Simulation summary

monoclinic PtSnS4 in P2/m, electron transport by HSE06+SOC → 300 K Seebeck coefficient when doped to 1e+18 carriers per cubic centimeter -558 μV K⁻¹, 300 K Seebeck coefficient when doped to 1e+19 carriers per cubic centimeter -362 μV K⁻¹, 300 K Seebeck coefficient when doped to 1e+20 carriers per cubic centimeter -183 μV K⁻¹, 300 K Seebeck coefficient when doped to 1e+21 carriers per cubic centimeter -78 μV K⁻¹
trigonal K3V5O14 in P31m, electron transport by r2SCAN+SOC → 300 K Seebeck coefficient when doped to 1e+18 carriers per cubic centimeter -694 μV K⁻¹, 300 K Seebeck coefficient when doped to 1e+19 carriers per cubic centimeter -496 μV K⁻¹, 300 K Seebeck coefficient when doped to 1e+20 carriers per cubic centimeter -300 μV K⁻¹, 300 K Seebeck coefficient when doped to 1e+21 carriers per cubic centimeter -116 μV K⁻¹
tetragonal LiBO2, free holes by HSE06+SOC → 300 K Seebeck coefficient when doped to 1e+18 carriers per cubic centimeter 687 μV K⁻¹, 300 K Seebeck coefficient when doped to 1e+19 carriers per cubic centimeter 489 μV K⁻¹, 300 K Seebeck coefficient when doped to 1e+20 carriers per cubic centimeter 295 μV K⁻¹, 300 K Seebeck coefficient when doped to 1e+21 carriers per cubic centimeter 128 μV K⁻¹
rhombohedral Ba3Al3P5 in R-3c, electron transport by HSE06 hybrid DFT → 300 K Seebeck coefficient when doped to 1e+18 carriers per cubic centimeter -608 μV K⁻¹, 300 K Seebeck coefficient when doped to 1e+19 carriers per cubic centimeter -410 μV K⁻¹, 300 K Seebeck coefficient when doped to 1e+20 carriers per cubic centimeter -214 μV K⁻¹, 300 K Seebeck coefficient when doped to 1e+21 carriers per cubic centimeter -39 μV K⁻¹
2H-CuScO2 in P63/mmc, holes by HSE06+SOC → 300 K Seebeck coefficient when doped to 1e+18 carriers per cubic centimeter 791 μV K⁻¹, 300 K Seebeck coefficient when doped to 1e+19 carriers per cubic centimeter 593 μV K⁻¹, 300 K Seebeck coefficient when doped to 1e+20 carriers per cubic centimeter 394 μV K⁻¹, 300 K Seebeck coefficient when doped to 1e+21 carriers per cubic centimeter 199 μV K⁻¹
orthorhombic RbClO4 in Pnma, electron transport by HSE06+SOC → 300 K Seebeck coefficient when doped to 1e+18 carriers per cubic centimeter -414 μV K⁻¹, 300 K Seebeck coefficient when doped to 1e+19 carriers per cubic centimeter -223 μV K⁻¹, 300 K Seebeck coefficient when doped to 1e+20 carriers per cubic centimeter -72 μV K⁻¹
monoclinic BaAg2SiTe3S in Cm, free holes by HSE06+SOC → 300 K Seebeck coefficient when doped to 1e+18 carriers per cubic centimeter 384 μV K⁻¹, 300 K Seebeck coefficient when doped to 1e+19 carriers per cubic centimeter 194 μV K⁻¹, 300 K Seebeck coefficient when doped to 1e+20 carriers per cubic centimeter 60 μV K⁻¹, 300 K Seebeck coefficient when doped to 1e+21 carriers per cubic centimeter 37 μV K⁻¹
rhombohedral Ba3Sc4O9 in R-3, electron transport by r2SCAN+SOC → 300 K Seebeck coefficient when doped to 1e+18 carriers per cubic centimeter -700 μV K⁻¹, 300 K Seebeck coefficient when doped to 1e+19 carriers per cubic centimeter -502 μV K⁻¹, 300 K Seebeck coefficient when doped to 1e+20 carriers per cubic centimeter -306 μV K⁻¹, 300 K Seebeck coefficient when doped to 1e+21 carriers per cubic centimeter -123 μV K⁻¹
TbRhSi3 in I4mm, holes by r2SCAN+SOC (remark: The undoped crystal's own electrons and holes change the coefficient by 10 μV/K or more up to 10²¹ per cm³ at 300 K, up to 10²¹ at 600 K and up to 10²¹ at 900 K, and the second set's often at heavier doping and lower temperature too. Those values hang on the overlap, and on giving electrons and holes the same relaxation time. In the DFT code and without spin-orbit coupling, HSE06 gives these bands no gap) → 300 K Seebeck coefficient when doped to 1e+18 carriers per cubic centimeter 3 μV K⁻¹, 300 K Seebeck coefficient when doped to 1e+19 carriers per cubic centimeter 3 μV K⁻¹, 300 K Seebeck coefficient when doped to 1e+20 carriers per cubic centimeter 3 μV K⁻¹, 300 K Seebeck coefficient when doped to 1e+21 carriers per cubic centimeter 2 μV K⁻¹
Ge(SeO3)2 in P21/c, electrons by HSE06+SOC → 300 K Seebeck coefficient when doped to 1e+18 carriers per cubic centimeter -493 μV K⁻¹, 300 K Seebeck coefficient when doped to 1e+19 carriers per cubic centimeter -297 μV K⁻¹, 300 K Seebeck coefficient when doped to 1e+20 carriers per cubic centimeter -123 μV K⁻¹, 300 K Seebeck coefficient when doped to 1e+21 carriers per cubic centimeter -34 μV K⁻¹
K4P3 in Cmcm, electrons by r2SCAN+SOC (remark: The undoped crystal's own electrons and holes change the coefficient by 10 μV/K or more up to 10²⁰ per cm³ at 300 K, up to 10²¹ at 600 K and up to 10²¹ at 900 K, and the second set's often at heavier doping and lower temperature too. Those values, of which some even have their sign reversed, hang on the overlap, and on giving electrons and holes the same relaxation time. r2SCAN can close a real gap. HSE06 gives these bands no gap) → 300 K Seebeck coefficient when doped to 1e+21 carriers per cubic centimeter 2 μV K⁻¹
triclinic BaTi6O13 in P-1, electron transport by HSE06+SOC (remark: The electrons are so heavy that they may hop rather than move in bands, which the calculation assumes) → 300 K Seebeck coefficient when doped to 1e+18 carriers per cubic centimeter -729 μV K⁻¹, 300 K Seebeck coefficient when doped to 1e+19 carriers per cubic centimeter -531 μV K⁻¹, 300 K Seebeck coefficient when doped to 1e+20 carriers per cubic centimeter -333 μV K⁻¹, 300 K Seebeck coefficient when doped to 1e+21 carriers per cubic centimeter -137 μV K⁻¹
rhombohedral Mg2P2Se6 in R-3, free holes by r2SCAN+SOC → 300 K Seebeck coefficient when doped to 1e+18 carriers per cubic centimeter 625 μV K⁻¹, 300 K Seebeck coefficient when doped to 1e+19 carriers per cubic centimeter 427 μV K⁻¹, 300 K Seebeck coefficient when doped to 1e+20 carriers per cubic centimeter 229 μV K⁻¹, 300 K Seebeck coefficient when doped to 1e+21 carriers per cubic centimeter 54 μV K⁻¹
quartz-type BPO4 in P3121, electrons by r2SCAN+SOC → 300 K Seebeck coefficient when doped to 1e+18 carriers per cubic centimeter -416 μV K⁻¹, 300 K Seebeck coefficient when doped to 1e+19 carriers per cubic centimeter -224 μV K⁻¹, 300 K Seebeck coefficient when doped to 1e+20 carriers per cubic centimeter -75 μV K⁻¹
orthorhombic KMgAsO4·6H2O in Pmn21, electron transport by HSE06+SOC → 300 K Seebeck coefficient when doped to 1e+18 carriers per cubic centimeter -409 μV K⁻¹, 300 K Seebeck coefficient when doped to 1e+19 carriers per cubic centimeter -218 μV K⁻¹, 300 K Seebeck coefficient when doped to 1e+20 carriers per cubic centimeter -70 μV K⁻¹
triclinic SrCaB5O9Cl·H2O in P1, free holes by r2SCAN+SOC → 300 K Seebeck coefficient when doped to 1e+18 carriers per cubic centimeter 708 μV K⁻¹, 300 K Seebeck coefficient when doped to 1e+19 carriers per cubic centimeter 510 μV K⁻¹, 300 K Seebeck coefficient when doped to 1e+20 carriers per cubic centimeter 312 μV K⁻¹, 300 K Seebeck coefficient when doped to 1e+21 carriers per cubic centimeter 122 μV K⁻¹